DFT-r2SCAN gives Y3Pt2Ag (Cmmm) a DOS(E_F) of 0.60 per eV per atom.

PET-OMat-S (machine-learned potential) gives Lu₄P₃Sb (Cmmm) a frequency of the lowest Γ-point optical mode (negative values denote imaginary frequencies) of 66.87 1/cm.